According to r2SCAN+U, Ag2CrO2 (P-3m1) has a bulk modulus of 140 GPa. According to rev-vdW-DF2, TiSeHBr (R3m) has a bulk modulus of 43 GPa. According to HSE06, LaYO2H2 (P-4m2) (1 + 1 superlattice) has a bulk modulus of 120 GPa. According to r2SCAN+rVV10, Sn₂Se₃ (R3̄m) has a bulk modulus of 31 GPa. According to LDA, MgNbRuAl (F-43m) has a bulk modulus of 174 GPa. According to r2SCAN+rVV10, Cs2HgO2 (I4/mmm) has a bulk modulus of 28 GPa. According to r2SCAN, Nb₂Au (P4/nmm) has a bulk modulus of 187 GPa. At the r2SCAN+U level, ordered lithium ferrite (LiFe₅O₈) shows a bulk modulus of 173 GPa.